When C3HfNbW in P3m1 (fixed TiWNbC3 cell) is calculated with mBEEF, the density of electronic states g(E) within roughly 0.2 eV on either side of the Fermi level is 0.314 states/eV per atom. When AlMo2Nb3 in P4/mmm is calculated with PBEsol, the density of electronic states g(E) within roughly 0.2 eV on either side of the Fermi level is 0.609 states/eV per atom, the isotropic shear modulus μ (Hill approximation) is 78.24 GPa, the polycrystalline Young's modulus (Hill) is 207.2 GPa, the single-crystal elastic constant C11 is 334.8 GPa, the single-crystal elastic constant C12 is 129.4 GPa and the single-crystal elastic constant C13 is 139.1 GPa. We ran r²SCAN with HSE06 band edges on interstitial Cl in monoclinic gallium oxide and found that its ZPL energy for hole capture by the -1 charge state is 2.38 eV, its relaxation energy for hole capture in charge state -1 is 1.22 eV, its mean energy of the phonons coupled to hole capture by a centre of charge -1 is 41 meV, its lower bound on the HR factor for hole capture at charge -1 is 29.4, its classical barrier height Eb for nonradiative h⁺ capture at q = -1 is 0.28 eV and its photoluminescence peak energy for radiative recombination of a valence-band hole with the defect in charge state -1 is 1.16 eV. When Cl6Mn2Zn in C2/c is calculated with r²SCAN+U+rVV10, the E_hull is 48 meV per atom and the density ρ is 3.13 g/cm^3. We ran r2SCAN on AuHf4S8 in F-43m and found that its number of electrons in occupied 5d states per Au atom is 9.6, its occupied Au 5d band center relative to the Fermi level is -4.37 eV, its number of electrons in occupied 5d states per Hf atom is 2.6, its number of electrons in occupied 3p states per S atom is 4.6 and its occupied S 3p band center relative to the Fermi level is -4.39 eV. We ran r2SCAN on Al35CmN36 in P3m1 and found that its formation energy per atom is -1.59 eV atom⁻¹. We ran PBEsol on CsHgNaSe2 in I-4m2 and found that its average electron effective mass is 0.12 m_0. When Ca2IrNPt in P4/mmm is calculated with r2SCAN, the volume per atom is 18.6 Å3/atom. When K3S2Se2Ta in Fmm2 is calculated with r²SCAN+rVV10 shifted to the HSE06 gap, the n (E ∥ a, λ = 589 nm) is 2.19, the n (E ∥ b, λ = 589 nm) is 2.24 and the RI at 589 nm (along c) is 2.19. When GaI6Rb5 in C2/m is calculated with r²SCAN+rVV10, the formation energy per atom is -1.46 eV atom⁻¹. When IrLaZn2 in Cmcm is calculated with r2SCAN, the electronic DOS at the Fermi energy is 0.52 per eV per atom. When cubic double perovskite Ba2GdO6Ru is calculated with r2SCAN, the volume per atom is 14.8 Å3/atom. We ran HSE06 on the random-alloy phase of VCrWO6 in P42/mnm and found that its theoretical energy gap is 2.21 eV. When AsO3Y in R3m (at a temperature of 600 K) is calculated with r2SCAN, the phonon frequency at which cumulative κ_lat reaches 50% of the total is 47 1/cm and the phonon frequency at which cumulative κ_lat reaches 90% of the total is 112 1/cm. We ran HSE06 on interstitial Zn in non-crystalline Ta28.57O71.43 (at.%) (site-averaged) (remark: this method missed its lab check; a learned potential made the glass; only 1 of 6 sites gave a value) and found that its vertical charge transition level above the VBM, charge +1 to 0 is 4.83 eV and its Ec − E_vert(+1→0) is 0.03 eV. We ran r2SCAN on AlFe6Ge in P-6m2 and found that its theoretical energy gap is 0.00 eV. When Mg2CdP2 in P3m1 is calculated with r2SCAN, the hole effective mass mh* in the (001) plane is 1.4 m_0 and the effective mass of holes in the c direction is 0.18 m_0. When IrSeSn in P21/c is calculated with r2SCAN, the C44 is 74.6 GPa, the C55 is 70.0 GPa, the C66 is 94.9 GPa, the C15 is 20.9 GPa, the C25 is -17.9 GPa and the C35 is -5.0 GPa. When MgFeRh4Al2 in P4/mmm is calculated with HSE06, the theoretical energy gap is 0.00 eV. When AuF8H2Rb in C2/m is calculated with r²SCAN+rVV10, the volume per atom is 14.3 Å3/atom. When BaIn2P2 in P63/mmc is calculated with PET-OMat-S (machine-learned potential), the lowest optical phonon frequency at Γ (imaginary shown as negative) is 37.21 1/cm, the isotropic average of the lattice thermal conductivity tensor at 300 K is 4.910 W/m·K, the κL (⊥ c, 300 K) is 5.417 W/m·K, the lattice thermal conductivity in the c direction at 300 K is 3.896 W/m·K and the isotopically pure lattice thermal conductivity κ_pure at 300 K, averaged over x, y and z is 4.931 W/m·K. We ran r²SCAN+rVV10 on La4RuSSe2 in P2/m and found that its ε″ (interband, 0.5 eV) is 25, its ε″ (interband, 0.75 eV) is 10, its ε″ (interband, 1 eV) is 5.3, its ε″ (interband, 1.25 eV) is 4.8, its ε″ (interband, 1.5 eV) is 7.5 and its ε″ (interband, 2 eV) is 7.6. We ran DD-RSH-CAM on a La atom occupying a Ca lattice site in Ca2O8Pt3 in R-3m (remark: further charges may be stable) and found that its charge-state transition level (+/0) referenced to the VBM is 2.75 eV and its charge-state transition level (+/0) under the CBM is 1.42 eV. Experimentally, SrBi2Ta2O9 (Cmc21) has a surface electron affinity of 3.4 eV (film, XPS). When a (001)-oriented surface of paraelectric strontium bismuth tantalate in I4/mmm (terminated by 2 O, with Ta beneath, from the bulk band edges) is calculated with HSE06, the surface electron affinity χ is 3.91 eV. When Au2Br7Tl3 in I4/mmm is calculated with r²SCAN+rVV10, the formation energy per atom is -0.55 eV atom⁻¹. We ran r²SCAN+rVV10 on C12H10Br2N2 in P21/c and found that its bulk modulus K is 13 GPa. When Au3MgMo2 in P4/mmm is calculated with PBEsol, the lowest optical phonon frequency at Γ (imaginary shown as negative) is 55.91 1/cm. When Ga3AlN4 in Cm is calculated with HSE06, the volume per atom is 11.1 Å3/atom. When LaSbF8 in P21/m is calculated with r2SCAN, the size of the Sb NMR quadrupolar coupling CQ is 78.7 MHz and the position of the highest-frequency peak in the antimony NQR spectrum is 23.2 MHz. We ran r²SCAN+rVV10 shifted to the HSE06 gap on C24H26Cr in P-1 and found that its n (λ = 589 nm, E at 25° to a) is 1.65, its refractive index for 589 nm light polarised at an angle of 37° to the b-axis is 1.87 and its refractive index for 589 nm light polarised at an angle of 53° to the b-axis is 2.31. We ran r2SCAN on AlCuS4Sn in Imma and found that its avg. Bader vol. (Cu) is 14.4 Å^3, its avg. Bader vol. (Al) is 4.8 Å^3, its avg. Bader vol. (Sn) is 14.3 Å^3 and its avg. Bader vol. (S) is 24.8 Å^3. When Bi4Hg3Sb2 in P-3m1 is calculated with r²SCAN+rVV10, the magnetic moment per atom is 0.00 μ_B/atom.